Cs3NaPu2O9 (P-3m1); r²SCAN; conventional cell volume 261.8 Å³; number of formula units Z 1
Ba2Ca2MgSi2N6 (C2/c); r²SCAN; cell volume V 795.6 Å³; number of atoms in the cell 52